Calculated properties

Within DFT (LDA), LiAgHgSnS3Te (space group Cm) (remark: doubtful: it includes the strain energy of another functional's geometry) is found to have an energy per atom referenced to the P1 atomic arrangement of 41.22 meV per atom.